Calculated properties

| crystal | symmetry | functional | remark | E_f [eV/atom] | experiment |
|---|---|---|---|---|---|
| Ca3La6BC2Sn3 | C2/m | PBEsol | - | -0.41 | - |
| Ce2Rh | R-3m | TM | - | -0.29 | - |
| MnNiPdAl | I-4m2 | r²SCAN | - | -0.56 | - |
| HfTa3O8 | P2/c, No. 13 | r²SCAN | - | -2.82 | - |
| ZrV4W | F-43m | RPA@r2SCAN | - | 0.00 | - |
| Sr4SbTe2Br | I4/mmm, No. 139 | r2SCAN+rVV10 | - | -1.88 | - |
| PbHf | P4/nmm, No. 129 | PBEsol | - | 0.02 | - |
| Ga6Cu6Y | Immm, No. 71 | r²SCAN | - | -0.30 | - |
| Cu2MgSiO5 | C2/m | r2SCAN+U | - | -2.09 | - |
| SnAsO4F | C2/m | r²SCAN | - | -1.72 | - |
| Ga3MgSr | I-4m2, No. 119 | r²SCAN | - | -0.46 | - |
| Nb4ReN2 | I4/mmm | r²SCAN | - | -0.86 | - |
| Mg23Sr6Na | Fm-3m, No. 225 | r²SCAN | - | -0.05 | - |
| Y3GeSe2 | Immm, No. 71 | r²SCAN | - | -1.82 | - |
| AlPt5Y | P4/mmm, No. 123 | r²SCAN | - | -0.93 | - |
| NpSc2Ca3N6 | C2/m, No. 12 | r²SCAN | - | -1.67 | - |
| Au2ZrLaGe2 | P-3m1, No. 164 | PBEsol | - | -0.74 | - |
| Pb2YLi | P4/mmm, No. 123 | r²SCAN | - | -0.52 | - |
| PbRb2IBr6 | P-1, No. 2 | r2SCAN+rVV10 | - | -1.07 | - |
| SnMoTi2 | Cmcm, No. 63 | r²SCAN | - | -0.37 | - |
| NiLa | Cmcm, No. 63 | r2SCAN+D4 | - | -0.25 | formation enthalpy = -49.6 kJ/mol (298 K, high temperature calorimetry) |
| Zn3Cd2S2Te3 | R3m, No. 160 | r2SCAN+SOC | doubtful: it includes the strain energy of another functional's geometry | -0.62 | - |
| AuSrP | P213, No. 198 | HSE06 | - | -0.88 | - |
| Au2BaSiTe3Se | P1, No. 1 | PBEsol+D3 | doubtful: it includes the strain energy of another functional's geometry | -0.49 | - |
| Ta2RhIrBa2F2 | P-4m2, No. 115 | PBEsol | - | -1.08 | - |
| Sc2Ti2Ir3 | R-3m | PET-MAD-S 1.6 (machine-learned potential) | - | -0.98 | - |
| C14H12BBrN2O2 | C2/m | r2SCAN+rVV10 | - | -0.21 | - |
| CrFe6Al3 | P21/m | r²SCAN | - | -0.06 | - |
| Y2Zr2GeSi | P4mm | SOGGA11 | - | -0.84 | - |
| Re3La2B7 | Pcca, No. 54 | r²SCAN | - | -0.53 | - |
| PdAuY2 | Fm-3m, No. 225 | MS2 | - | -0.85 | - |
| YRbTe2 | R3m, No. 160 | PET-OMat-S (machine-learned potential) | - | -1.40 | - |